DFT results

Calculations on Fe3Pd5 in P4/mmm with DFT (PBEsol) yield a total spin moment per formula unit of 10.64 μB.
Calculations on Ba5O4 in #139 with optB86b-vdW yield a total magnetic moment of 0.00 μB per formula unit.
With DFT (r2SCAN), we obtain for Sc4Co6InGa in #164 (remark: doubtful: it relaxed to a cell whose proportions differ from the given one's by over 8%; another spin order may be lower) a net moment per formula unit of 7.65 μB.
With r2SCAN+rVV10, we obtain for InGa7N8 in #8 a total magnetic moment of 0.00 μB per formula unit.
With PBEsol+SOC, we obtain for VCrIr3Co3 in #187 (remark: doubtful: the run may have ended in a false, metastable or unconverged electronic or spin state) a magnetic moment of 0.27 μB per formula unit.
With r2SCAN+rVV10, we obtain for CH5PO in C2/m a total magnetic moment of 0.00 μB/formula unit.
Calculations on CoPt3Ni4 in #12 with DFT (PBEsol) yield a net magnetic moment of 5.34 μB/formula unit.
Calculations on bismuth tellurium bromide in #62 with r2SCAN+D4 yield a total spin moment of 0.00 μB per formula unit.
With DFT (LDA), we obtain for K2LiSi4As5Te2 in #36 a magnetic moment of 0.00 μB/formula unit.
Calculations on La2NiS4 in #69 with DFT (PBEsol) yield a magnetic moment of 0.00 μB/formula unit.
With hybrid DFT (HSE06), we obtain for lead polonide in #225 a total spin moment of 0.00 μB per formula unit.
Calculations on Pd3Sn2S2 in #166 with DFT (r2SCAN) yield a net magnetic moment of 0.00 μB/formula unit.
Calculations on Zr2Fe7 in #12 with DFT (r2SCAN) yield a magnetic moment of 15.6 μB per formula unit.
Calculations on Cu7Sn6Bi3 in #166 with r2SCAN+rVV10 yield a magnetic moment of 0.00 μB/formula unit.
Calculations on K2NaGaP2 in #72 with DFT (r2SCAN) yield a total spin moment of 0.00 μB/formula unit.
Calculations on NaTaSe2 in #194 with hybrid DFT (HSE06) yield a total magnetic moment per formula unit of 0.00 μ_B.
Calculations on Yb2ZnSe4 in #227 with DFT (r2SCAN) yield a total spin moment of 0.00 μB/formula unit.
Calculations on Ti2CoCu in #225 with DFT (r2SCAN) yield a magnetic moment per formula unit of 0.0 μB.
With r2SCAN+U, we obtain for Co3(SeO4)(OH)5 in #8 (remark: the magnetic order is undecided) a magnetic moment of 6.00 μB per formula unit.
With r2SCAN+rVV10, we obtain for In2AsP in #156 a total spin moment of 0.00 μB/formula unit.
Calculations on Ti2VC2 in #8 with DFT (r2SCAN) yield a magnetic moment per formula unit of 0.00 μB.
Calculations on HfZrCo4 in P-3m1 with DFT (r2SCAN) (remark: another spin order may be lower) yield a magnetic moment of 4.56 μB/formula unit.
Calculations on MnFePtNi in #25 with DFT (PBE) (remark: doubtful) yield a total magnetic moment of 0.00 μB per formula unit.
With r2SCAN+rVV10, we obtain for KZnP in #194 a total magnetic moment of 0.00 μB per formula unit.